According to r2SCAN+rVV10, glassy IGO (In:Ga = 52:48) (remark: a learned potential made the glass; this method failed its lab check; its conductivities tend to be low) has an AF thermal conductivity at 100 K of 0.445 W m-1 K-1, an AF thermal conductivity at 150 K of 0.585 W m-1 K-1, an AF thermal conductivity at 200 K of 0.680 W m-1 K-1, an AF thermal conductivity at 250 K of 0.745 W m-1 K-1, an AF thermal conductivity at 400 K of 0.846 W m-1 K-1 and an AF thermal conductivity at 500 K of 0.877 W m-1 K-1. According to r2SCAN+rVV10 with HSE06 band edges, D022 NbGa3(001) deposited on rock-salt CdO(100) (remark: this method failed a lab check: a barrier's change between two metals on one substrate) has a Schottky barrier to the conduction band of -0.99 eV and a Schottky barrier to the valence band of 1.87 eV. At the HSE06 level, AgGa3As2Te2 (P-4m2) (on the lattice of AgAl3As2Te2) shows a computed lowest direct bandgap of 0.715 eV. At the r2SCAN level, Sr4N2F5 (Immm) shows a transport spin polarisation of -100 %. According to r2SCAN, B2Ge2O5 (P1) has a largest longitudinal piezoelectric stress constant of 0.60 C/m², a maximum longitudinal piezoelectric coefficient d_33* of 10.9 pC/N, a maximum shear piezoelectric coefficient d of 19.9 pC/N, a hydrostatic piezoelectric strain coefficient (magnitude) of 7.1 pC/N, a largest longitudinal open-circuit electric field per unit uniaxial stress of 104 mV m/N and a max. thickness-mode k² of 4.2 %. According to PBE0, LaTlSeTe (P-6m2) (-1.6% biaxial strain in the (0001) plane) has a V/N of 34.6 Å3/atom. According to MACE-MPA-0 (machine-learned potential), Fe2P2Sr (I4/mmm) has a V/N of 16.5 Å3/atom. At the HSE06 with spin–orbit coupling level, free carriers (electrons) in RbOH·H2O (Cmc2_1) shows a thermopower at 300 K for a doping level of 1e+18 cm⁻³ of -390 μV/K, a thermopower at 300 K for a doping level of 1e+19 cm⁻³ of -201 μV/K and a thermopower at 300 K for a doping level of 1e+20 cm⁻³ of -62 μV/K.